{"compound": "C₁₀H₆N₂O₄", "space_group": "P-1", "system": "C vacancy (V_C), Wyckoff position 2i (0.06, 0.34, 0.18), chemical potentials set by the decomposition products", "method": "r²SCAN+rVV10 with HSE06 band edges", "defect formation energy at the valence band maximum (q = 0) [eV]": 0.09}
{"compound": "BaAuSF", "space_group": "Cmme", "system": "Ba on the Au site (Ba_Au), under the most favorable growth conditions for the defect", "method": "r²SCAN with HSE06 band edges", "remark": "further charges may be stable", "defect formation energy at the valence band maximum (q = -1) [eV]": 6.19}
{"compound": "In3AlP4", "space_group": "P-43m", "system": "Mg on Al's site, in the growth that favours it most", "method": "r²SCAN with HSE06 band edges", "defect formation energy at the valence band maximum (q = 0) [eV]": 1.23, "defect formation energy at the valence band maximum (q = -1) [eV]": 1.31}
{"compound": "β-MgMoO₄", "system": "O vacancy (V_O), 8j site at (0.14, 0.36, 0.61), most favorable growth conditions for the defect", "method": "r²SCAN with HSE06 band edges", "defect formation energy at the valence band maximum (q = +2) [eV]": -4.01, "defect formation energy at the valence band maximum (q = +1) [eV]": -1.20, "defect formation energy at the valence band maximum (q = 0) [eV]": 2.27}
{"compound": "stannite Cu₂HgSiTe₄", "space_group": "I-42m", "system": "H in an interstitial position (Hᵢ), under the most favorable growth conditions for the defect", "method": "r²SCAN+rVV10 with HSE06 band edges", "defect formation energy at the valence band maximum (q = +1) [eV]": 1.35, "defect formation energy at the valence band maximum (q = -1) [eV]": 2.16}
{"compound": "ZnBeSe2", "space_group": "I-42d", "system": "F on Se's site, in the growth that favours it most", "method": "r²SCAN with HSE06 band edges", "defect formation energy at the valence band maximum (q = +1) [eV]": 0.43, "defect formation energy at the valence band maximum (q = 0) [eV]": 2.75, "defect formation energy at the valence band maximum (q = -1) [eV]": 4.40, "defect formation energy at the valence band maximum (q = -2) [eV]": 8.37, "defect formation energy at the valence band maximum (q = -3) [eV]": 11.96}
{"compound": "Bi₂O₂(SeO₄)", "space_group": "Ccce", "system": "Bi self-interstitial (Biᵢ), atomic chemical potentials pinned by the products of host decomposition", "method": "r²SCAN with HSE06 band edges", "defect formation energy at the valence band maximum (q = +3) [eV]": -0.96, "defect formation energy at the valence band maximum (q = +2) [eV]": 1.68, "defect formation energy at the valence band maximum (q = +1) [eV]": 4.07}
{"compound": "MgTe (magnesium telluride)", "space_group": "F-43m", "system": "Pr-on-Mg substitution (Pr_Mg), under the most favorable growth conditions for the defect", "method": "r²SCAN+rVV10 with HSE06 band edges", "remark": "further charges may be stable", "defect formation energy at the valence band maximum (q = +1) [eV]": -0.65, "defect formation energy at the valence band maximum (q = 0) [eV]": 1.84, "defect formation energy at the valence band maximum (q = -1) [eV]": 5.44, "defect formation energy at the valence band maximum (q = -2) [eV]": 9.27}
{"compound": "YAG (Y3Al5O12)", "space_group": "Ia-3d", "system": "Ti on Al's site, site 16a at 0 0 0, in the growth that favours it most", "method": "r²SCAN with HSE06 band edges", "defect formation energy at the valence band maximum (q = +1) [eV]": -4.05, "defect formation energy at the valence band maximum (q = -1) [eV]": 6.51}
{"compound": "3C-SiC", "space_group": "F-43m", "system": "Mo on Si's site, in the growth that favours it most", "method": "r²SCAN with HSE06 band edges", "defect formation energy at the valence band maximum (q = +2) [eV]": 1.28, "defect formation energy at the valence band maximum (q = +1) [eV]": 2.18, "defect formation energy at the valence band maximum (q = 0) [eV]": 3.63, "defect formation energy at the valence band maximum (q = -1) [eV]": 6.52}
{"compound": "double perovskite Ba₂ZnMoO₆", "system": "O vacancy (V_O), under the most favorable growth conditions for the defect", "method": "r²SCAN with HSE06 band edges", "remark": "further charges may be stable", "defect formation energy at the valence band maximum (q = +2) [eV]": -4.92, "defect formation energy at the valence band maximum (q = +1) [eV]": -2.15}
{"compound": "BaGa(BO₃)F₂", "space_group": "P6₃/m", "system": "O on the F site (O_F), under the most favorable growth conditions for the defect", "method": "r²SCAN with HSE06 band edges", "defect formation energy at the valence band maximum (q = +2) [eV]": -0.25, "defect formation energy at the valence band maximum (q = +1) [eV]": 0.14, "defect formation energy at the valence band maximum (q = 0) [eV]": 1.77, "defect formation energy at the valence band maximum (q = -1) [eV]": 4.46}